Calculated properties

formula & symmetry & theory & remark & formation enthalpy [eV atom⁻¹] \\
\hline
sinhalite (MgAlBO$_{4}$) & - & r2SCAN+rVV10 & - & -3.08 \\
intermetallic Os$_{2}$Fe$_{4}$GaSn & No. 38 & MACE-MPA-0 (machine-learned potential) & - & 0.16 \\
MgLiCuZn & F-43m & SCAN & doubtful: it includes the strain energy of another functional's geometry & -0.10 \\
BaNpTiO6 & P-31c & r²SCAN & - & -3.25 \\